Simulation summary

crystal  symmetry  theory  result
C1 Cs1 N1 S1  Pnma  GGA-PBEsol  unit-cell volume 409.7 Å³; number of formula units Z 4; volume per atom 25.61 Å³
Al6 Cd2 In1 Sb3 Sr3  P31m  GGA-PBEsol  unit-cell volume 408.4 Å³; number of atoms in the cell 15
Sb4 Se3 Te3  C2/m  PBE+D3(BJ)  unit-cell volume 584.5 Å³; number of formula units Z 2; volume per atom 29.23 Å³
FeNiGe2  Pmc21  PET-OMat-S (machine-learned potential)  unit-cell volume (8 atoms) 107.4 Å³
Cu2 Hg1 S1 Se2 Si1 Te1  Cm  HSE03  cell volume (Z = 2) 371.8 Å³
Mg1 N4 W1 Zn2  I-42m  r2SCAN meta-GGA  volume of the conventional unit cell 197.9 Å³; number of formula units Z 2
C4 Mo1 Nb1 Ti2  P2/m  optB86b-vdW  volume of the unit cell (Z = 1) 83.39 Å³
Ge4 Si1 Sn3  Cm  GGA-PBEsol  unit cell volume 428.2 Å³; number of formula units Z 2
hexagonal WC  P-6m2  r2SCAN meta-GGA  unit cell volume 20.82 Å³; number of formula units Z 1
Bi1 S2 Sb3 Te4  R3m  PET-OMat-S+D3(BJ) (machine-learned potential)  unit cell volume (hexagonal axes) 884.0 Å³; number of atoms in the cell 30
As1 Mg2 N3  Cmc2<sub>1</sub>  PET-OMAD-S (machine-learned potential)  unit-cell volume 292.5 Å³; number of formula units Z 4; volume per atom 12.19 Å³
Ge2 S2 Sn1 Te1  P-3m1  GGA-PBEsol  unit cell volume 136.2 Å³; number of atoms in the cell 6